Crystal & Symmetry & System & Functional & Remark & Result & experimental value \\
\hline
silver scandium hafnium telluride Ag$_{3}$Sc$_{3}$HfTe$_{8}$ & R-3m, #166 & - & r2SCAN+rVV10 shifted to the HSE06 gap & - & theoretical onset above band gap 0.42 eV; onset of direct absorption at 10 per μm 1.85 eV; direct absorption at 589 nm 27 per μm; efficiency of an ideal solar cell 0.5 μm thick by direct absorption 16.2 % & - \\
AuAs2 & Pnnm & - & r²SCAN & - & colour CIELAB (L*) 80; colour CIELAB (a*) -2; colour CIELAB (b*) -1; colour CIELAB (C*) 2 & - \\
Na2ThAs2 & P-3m1 & - & r2SCAN+rVV10 & - & energy above hull 0.0 meV/atom; cohesive energy 3.98 eV/atom; density 5.45 g/cm³; formation energy with spin-orbit coupling -1.034 eV/atom & - \\
Ag$_{2}$TeO$_{5}$ & Cc, #9 & - & r²SCAN & - & bulk over shear modulus 2.63; longitudinal sound speed 4.58 km/s; transverse sound speed 2.30 km/s; mean sound speed 2.58 km/s; Debye temperature 322 K; minimum lattice thermal conductivity 0.90 W/(m K) & - \\
cobalt nickel zinc nitride Co$_{2}$NiZnN & P4/mmm, #123 & - & r²SCAN & - & magnetisation 0.69 T; spin polarisation at Fermi level -62 % & - \\
zirconium niobium silicide ZrNbSi & Pnma, #62 & - & r²SCAN & - & states at the Fermi level 0.56 per eV per atom & - \\
C$_{4}$H$_{6}$FKN$_{2}$O$_{6}$S & P-1, #2 & - & r2SCAN+rVV10 & - & elastic constant (C44) 8.0 GPa; elastic constant (C55) 6.2 GPa; elastic constant (C66) 13.1 GPa; elastic constant (C14) 5.6 GPa; elastic constant (C15) 1.6 GPa; elastic constant (C16) 0.4 GPa & - \\
iron silicide Fe$_{3}$Si & Pm-3n, #223 & - & r²SCAN & - & electrons per atom (filled shells, Fe 3d) 6.8; band centre from the Fermi level (filled shells, Fe 3d) -2.77 eV; electrons per atom (filled shells, Si 3p) 3.3; band centre from the Fermi level (filled shells, Si 3p) -4.49 eV & - \\
lanthanum zinc oxide La$_{3}$ZnO$_{6}$ & Cmc2$_{1}$, #36 & - & r²SCAN & - & mean Bader charge (La) 2.14 e; mean Bader charge (Zn) 1.28 e; mean Bader charge (O) -1.28 e & - \\
CuP$_{4}$Se$_{4}$I & Cmce, #64 & at 300 K & r2SCAN+rVV10 & - & median speed (heat carriers along the best direction) 1.1 km/s; median lifetime (heat carriers along the best direction) 6.4 ps & - \\
SrZr4(PO4)6 & R-3 & - & r²SCAN & - & elastic constant (C15) -1.5 GPa & - \\
scandium tungsten oxide Sc$_{6}$WO$_{12}$ & R-3, #148 & - & r²SCAN & - & mean Bader basin volume (Sc) 8.5 Å³; mean Bader basin volume (W) 8.5 Å³; mean Bader basin volume (O) 13.0 Å³ & - \\
Sr$_{2}$Sc$_{2}$(B$_{2}$O$_{5}$)(BO$_{3}$)$_{2}$ & P-1, #2 & p-type conduction & HSE06 + spin-orbit coupling & - & Seebeck coefficient at 600 K (doping 1e+18 per cm³) 752 μV/K; Seebeck coefficient at 600 K (doping 1e+19 per cm³) 554 μV/K; Seebeck coefficient at 600 K (doping 1e+20 per cm³) 356 μV/K; Seebeck coefficient at 600 K (doping 1e+21 per cm³) 161 μV/K & - \\
titanium nickel boride TiNiB$_{4}$ & P6/mmm, #191 & - & r²SCAN & - & unscreened plasma energy of free electrons 2.34 eV; least unscreened plasma energy over polarisations 2.24 eV; lowest plasmon 11.67 eV; sunlight absorbed by an opaque piece 46 %; daylight through a 10 nm film 29 %; width of hyperbolic range 0.00 eV & - \\
Ni$_{2}$CoAl intermetallic & I4/mmm, #139 & - & r²SCAN & - & states at the Fermi level 0.40 per eV per atom & - \\
Ag(001) on SrHfO3(001) (orthorhombic perovskite structure) & - & - & r2SCAN+rVV10 & this method failed a lab check: a work of adhesion's change between two substrates & work of separation 0.94 J/m²; work of adhesion (at most twice the metal's surface energy) 0.94 J/m²; contact angle 106 degrees & - \\
Y2Pt4AgGa3 & P-4m2 & - & r²SCAN & - & states at Fermi level with spin-orbit coupling 0.44 per eV per atom & - \\
thallium chromium neptunium selenide Tl$_{2}$CrNpSe$_{4}$ & P2/m, #10 & - & r2SCAN+rVV10 & - & site moments (Cr) 3.34 μB; site moments (Np) 3.42 μB & - \\
YScAu6 & Pmm2 & - & r²SCAN & - & shear modulus 34.5 GPa; Young's modulus 94.5 GPa; Poisson ratio 0.37; density 14.4 g/cm³; hydrostatic bulk modulus 120 GPa; universal anisotropy index 0.54 & - \\
potassium mercury palladium bromide KHg$_{2}$PdBr$_{8}$ & P-1, #2 & - & r2SCAN+rVV10 & - & mean spins with what they induce (Pd) 1 μB & - \\
RuGeO$_{4}$ & Cmmm, #65 & - & WC & doubtful: it includes the strain energy of another functional's geometry & formation energy -1.3 eV/atom & - \\
LaPd4Se2 & P42/mnm & - & r²SCAN & - & permittivity at 633 nm (ε1) 1.9; permittivity at 633 nm (ε2) 19 & - \\
As$_{4}$S$_{5}$ & P2$_{1}$, #4 & - & rVV10 & - & lowest optical phonon at the zone centre (negative if imaginary) 25.80 cm⁻¹ & - \\
gold tin antimonide Au$_{3}$SnSb & P2$_{1}$/m, #11 & - & r2SCAN+rVV10 & - & states at the Fermi level 0.28 per eV per atom & - \\
yttrium hafnium zirconium phosphide Y$_{4}$Hf$_{3}$ZrP$_{4}$ & C2/m, #12 & - & PBEsol & without LO-TO splitting & highest zone-center phonon 283 cm-1 & - \\
rutile TiO$_{2}$ & - & - & HSE06 & - & theoretical least direct gap 3.38 eV; theoretical band gap with spin-orbit coupling 3.38 eV & smallest direct gap 3.2 eV (rutile), band gap 3.0 eV (rutile) \\
CaGeF$_{6}$ & R-3m, #166 & - & r²SCAN & - & theoretical band gap 6.7 eV & - \\
ordered Hf$_{0.5}$Ti$_{1.5}$Sb & I4mm, #107 & - & r²SCAN & - & elastic constant (C11) 152 GPa; elastic constant (C12) 97.4 GPa; elastic constant (C13) 105 GPa; elastic constant (C33) 198 GPa; elastic constant (C44) 22.8 GPa; elastic constant (C66) 109 GPa & - \\
Y$_{3}$Ge$_{6}$N$_{11}$ & P4bm, #100 & (100)-oriented surface & band alignment in G0W0 (on r2SCAN's bands) & the crystal distorts in a learned potential & surface ionisation energy by G0W0 at the most stable face 5.57 eV; surface electron affinity by G0W0 1.27 eV & - \\
Ga$_{4}$Al$_{2}$P$_{3}$As$_{3}$ & P-4m2, #115 & +4.5% uniaxial strain along [100], other dimensions held & PBEsol & without LO-TO splitting & highest zone-center phonon 410 cm-1 & - \\
strontium bismuth phosphide Sr$_{3}$BiP & Pnma, #62 & (010)-oriented surface, terminated by a half-occupied layer of SrBi, with Sr beneath & r2SCAN+rVV10 & - & filled surface states above valence top 0.41 eV; empty surface states below conduction bottom 0.28 eV; tensile surface stress averaged over directions 0.0 N/m & - \\
Be2SnSiAs4 & I-4 & - & a search for surface states (r2SCAN) & may differ on a face or cut of like energy & theoretical reach of empty surface states into the gap 0.51 eV; theoretical reach of filled surface states into the gap 0.00 eV; theoretical part of the gap that surface states fill 0.51 eV & - \\